Computed values

At the hybrid DFT (HSE06) level, the Nb–In complex (Nb(Hf)–In(Hf)) in monoclinic hafnium oxide [P21/c] (remark: the host may rearrange around In_Hf(+1)) shows a pair binding energy for Fermi level at the host's own trapped hole's level (positive if bound) of -0.11 eV.